Simulation summary

Task: estimate the MACE-MPA-0 (machine-learned potential) result for wolframite-type GaTaO4 (space group P2/c).
Answer: unit cell volume (12 atoms) 131.9 Å³ and volume per atom 10.99 Å³

Q: What does r2SCAN give for Ga₄BaSe₇ (space group Pc)?
A: The unit cell volume (24 atoms) is 645.8 Å³.

Q: What does PBEsol give for Mn₃As (space group P6₃22) (remark: not the ground state)?
A: The unit cell volume (8 atoms) is 112.6 Å³.

Q: What does PBEsol give for Sc₂CaO₄ (space group P2₁/m)?
A: The unit cell volume is 179.9 Å³ and the number of formula units Z is 2.

Q: What does r2SCAN give for CuNiLaCa (space group Amm2)?
A: The unit cell volume (Z = 2) is 185.8 Å³.

Task: estimate the PET-MAD-S 1.6 (machine-learned potential) result for LuAgAs4O12 (space group P-1).
Answer: unit cell volume (18 atoms) 250.2 Å³

Task: estimate the r2SCAN+rVV10 result for 4Hc-TaSe₂.
Answer: unit cell volume 267.7 Å³ and number of atoms in the cell 12

Q: What does HSE06 give for TaZrSrBaO₆ (space group F4̄3m)?
A: The unit cell volume (40 atoms) is 555.3 Å³.

Task: estimate the r2SCAN result for ZnPt₂Pd₅ (space group Pbam).
Answer: unit cell volume (Z = 2) 236.6 Å³

Task: estimate the PBEsol result for In₄Ag₃ (space group I4/mmm).
Answer: unit cell volume (14 atoms) 298.7 Å³ and volume per atom 21.34 Å³

Q: What does r2SCAN give for Cu₂Ag₈Mn (space group C2/m)?
A: The unit cell volume is 354.8 Å³ and the number of formula units Z is 2.

Task: estimate the PBEsol+D4 result for MgKRbH₄ (space group I4mm).
Answer: unit cell volume 220.8 Å³ and number of atoms in the cell 14

Task: estimate the PBEsol result for SnGe (space group Cmc2₁).
Answer: unit cell volume (8 atoms) 217.0 Å³

Task: estimate the PBEsol result for Mo₅V (space group Cmmm).
Answer: unit cell volume (Z = 2) 179.0 Å³ and volume per atom 14.92 Å³

Q: What does r2SCAN give for AgHf (space group P4/nmm)?
A: The unit cell volume (Z = 2) is 76.92 Å³.

Task: estimate the PET-OMat-S (machine-learned potential) result for CoTi₂ (space group I4/mcm).
Answer: unit cell volume (12 atoms) 177.2 Å³ and volume per atom 14.76 Å³

Q: What does r2SCAN give for Au₂SrBa₄O₈ (space group I4/mmm)?
A: The unit cell volume is 511.9 Å³ and the number of formula units Z is 2.

Task: estimate the PBEsol result for MnP-type FeAs (space group Pnma).
Answer: unit cell volume (8 atoms) 103.3 Å³ and volume per atom 12.91 Å³

Q: What does Stillinger-Weber (force field) give for ZnHg₄S₅ (space group I4̄m2)?
A: The unit cell volume (20 atoms) is 479.1 Å³ and the volume per atom is 23.95 Å³.

Q: What does r2SCAN give for FePS (space group P21/c)?
A: The unit cell volume (12 atoms) is 156.1 Å³.

Q: What does HSE06 give for Sc₂Se₃ (space group R3̄c)?
A: The unit cell volume (hexagonal axes, 30 atoms) is 727.3 Å³.

Q: What does PBE+U give for Ag2FeO2F (space group C2/m)?
A: The unit cell volume (Z = 4) is 309.1 Å³ and the volume per atom is 12.88 Å³.

Task: estimate the PBE result for pyrite CuS₂.
Answer: unit cell volume 197.3 Å³, number of formula units Z 4 and volume per atom 16.44 Å³

Q: What does PET-OMat-S (machine-learned potential) give for PdAg₂O₂ (space group Immm)?
A: The unit cell volume (Z = 2) is 143.1 Å³.